{"formula": "Bi24CuSb7Te48", "sg": "Cm", "xc": "r²SCAN+rVV10", "bulk modulus [GPa]": 26}
{"formula": "β-alumina (NaAl11O17)", "xc": "vdW-DF3-opt2", "bulk modulus [GPa]": 156, "expt.": "bulk modulus 150 GPa (beta alumina, ceramic, nominal composition)"}
{"formula": "intermetallic MgRh4Ga3", "sg": "R-3m", "xc": "r²SCAN", "bulk modulus [GPa]": 192}
{"formula": "Nb2Mn", "sg": "I4/mmm", "xc": "r²SCAN", "bulk modulus [GPa]": 210}
{"formula": "Na2Al2Si3O10", "sg": "C2", "xc": "r²SCAN", "bulk modulus [GPa]": 25}
{"formula": "Bi4O3(BO3)2", "sg": "P2_1/c", "xc": "r²SCAN", "bulk modulus [GPa]": 75}
{"formula": "Sc4Ag2CuAl", "sg": "R-3m", "xc": "GGA-PBEsol", "bulk modulus [GPa]": 91}
{"formula": "Cd5SnS5Te", "sg": "P3m1", "xc": "r²SCAN", "bulk modulus [GPa]": 70}
{"formula": "SrRh4Si3 (strontium rhodium silicide)", "sg": "P4/mmm", "xc": "r²SCAN", "bulk modulus [GPa]": 103}
{"formula": "LuCuOTe", "sg": "P4/nmm", "xc": "GGA-PBEsol", "bulk modulus [GPa]": 87}
{"formula": "SbO2", "sg": "Pna21", "xc": "r²SCAN", "bulk modulus [GPa]": 106, "expt.": "bulk modulus 143 GPa (α)"}
{"formula": "intermetallic TiTaCo5Pt", "sg": "Pmm2", "xc": "r²SCAN", "bulk modulus [GPa]": 258}